Simulation summary

DFT-r2SCAN predicts that monoclinic CuMgNi3O5 in C2 has a net magnetic moment of 0.00 μB per formula unit.